Cs6Cr2O7 (P21/c) by r2SCAN+U → rms displacement at 298 K (Cs, a) 0.141 Å, rms displacement at 298 K (Cs, b) 0.139 Å, rms displacement at 298 K (Cs, c) 0.149 Å, rms displacement at 298 K (Cr, a) 0.112 Å, rms displacement at 298 K (Cr, b) 0.097 Å, rms displacement at 298 K (Cr, c) 0.112 Å
monoclinic bismuth tin selenide Bi2Sn4Se7 (C2/m) by r2SCAN+rVV10 → rms displacement at 298 K (Bi, b) 0.126 Å, rms displacement at 298 K (Bi, c) 0.118 Å, rms displacement at 298 K (Sn, a) 0.127 Å, rms displacement at 298 K (Sn, b) 0.127 Å, rms displacement at 298 K (Sn, c) 0.129 Å
monoclinic barium iridium oxide Ba4Ir3O10 (P21/c) by r²SCAN → rms displacement at 298 K (O, a) 0.093 Å, rms displacement at 298 K (O, b) 0.102 Å, rms displacement at 298 K (O, c) 0.094 Å
trigonal barium magnesium copper antimonide Ba3Mg2Cu2Sb4 (P-3m1) by r2SCAN+rVV10 → rms displacement at 298 K (Sb, c) 0.101 Å, rms displacement at 298 K (Sb, perpendicular to c) 0.091 Å
monoclinic KPrSiSe4 (P21) by r2SCAN+rVV10 → rms displacement at 298 K (Si, a) 0.104 Å, rms displacement at 298 K (Si, b) 0.109 Å, rms displacement at 298 K (Si, c) 0.115 Å, rms displacement at 298 K (Se, a) 0.120 Å, rms displacement at 298 K (Se, b) 0.133 Å, rms displacement at 298 K (Se, c) 0.121 Å
monoclinic Cs3BP2 (C2/c) by r2SCAN+rVV10 → rms displacement at 298 K (P, a) 0.152 Å, rms displacement at 298 K (P, b) 0.185 Å, rms displacement at 298 K (P, c) 0.150 Å
perovskite cerium scandate by r2SCAN+U → rms displacement at 298 K (O, a) 0.084 Å, rms displacement at 298 K (O, b) 0.090 Å, rms displacement at 298 K (O, c) 0.084 Å
monoclinic barium thallium bromide Ba3TlBr (P21/m) by r2SCAN+rVV10 → rms displacement at 298 K (Br, a) 0.146 Å, rms displacement at 298 K (Br, b) 0.149 Å, rms displacement at 298 K (Br, c) 0.161 Å
monoclinic Cu2HgSnTeSe3 (Cm) by r2SCAN+rVV10 → rms displacement at 298 K (Cu, a) 0.143 Å, rms displacement at 298 K (Cu, b) 0.143 Å, rms displacement at 298 K (Cu, c) 0.149 Å, rms displacement at 298 K (Hg, a) 0.157 Å, rms displacement at 298 K (Hg, b) 0.173 Å, rms displacement at 298 K (Hg, c) 0.149 Å
BaNdGaO4 (P212121) by r²SCAN → rms displacement at 298 K (Ba, a) 0.088 Å, rms displacement at 298 K (Ba, b) 0.086 Å, rms displacement at 298 K (Ba, c) 0.083 Å, rms displacement at 298 K (Nd, a) 0.067 Å, rms displacement at 298 K (Nd, b) 0.070 Å, rms displacement at 298 K (Nd, c) 0.067 Å
monoclinic barium lanthanum silver sulfide Ba2LaAg5S6 (C2/m) by r²SCAN → rms displacement at 298 K (Ag, a) 0.161 Å, rms displacement at 298 K (Ag, b) 0.155 Å, rms displacement at 298 K (Ag, c) 0.123 Å, rms displacement at 298 K (Ba, a) 0.106 Å, rms displacement at 298 K (Ba, b) 0.096 Å, rms displacement at 298 K (Ba, c) 0.112 Å
rhombohedral BaMg2(PO4)2 (R-3) by r²SCAN → rms displacement at 298 K (Ba, c) 0.104 Å, rms displacement at 298 K (Ba, perpendicular to c) 0.090 Å, rms displacement at 298 K (Mg, c) 0.091 Å, rms displacement at 298 K (Mg, perpendicular to c) 0.067 Å, rms displacement at 298 K (P, c) 0.072 Å, rms displacement at 298 K (P, perpendicular to c) 0.060 Å
rhombohedral strontium aluminum antimonide SrAl2Sb2 (R-3m) by r2SCAN+rVV10 → rms displacement at 298 K (Sr, c) 0.117 Å, rms displacement at 298 K (Sr, perpendicular to c) 0.106 Å, rms displacement at 298 K (Al, c) 0.107 Å, rms displacement at 298 K (Al, perpendicular to c) 0.108 Å, rms displacement at 298 K (Sb, c) 0.110 Å, rms displacement at 298 K (Sb, perpendicular to c) 0.096 Å
monoclinic ordered Hf0.5Ti0.5S2 (P2/m) by r2SCAN+rVV10 → rms displacement at 298 K (Hf, a) 0.088 Å, rms displacement at 298 K (Hf, b) 0.073 Å, rms displacement at 298 K (Hf, c) 0.116 Å, rms displacement at 298 K (Ti, a) 0.096 Å, rms displacement at 298 K (Ti, b) 0.116 Å, rms displacement at 298 K (Ti, c) 0.141 Å
tetragonal Zn2SnGeP4 (I-4) by r²SCAN → rms displacement at 298 K (Zn, c) 0.097 Å, rms displacement at 298 K (Zn, perpendicular to c) 0.097 Å, rms displacement at 298 K (Sn, c) 0.083 Å, rms displacement at 298 K (Sn, perpendicular to c) 0.085 Å, rms displacement at 298 K (Ge, c) 0.079 Å, rms displacement at 298 K (Ge, perpendicular to c) 0.082 Å
hexagonal LiTcO4·3H2O (P63mc) by r2SCAN+rVV10 → rms displacement at 298 K (H, c) 0.220 Å, rms displacement at 298 K (H, perpendicular to c) 0.176 Å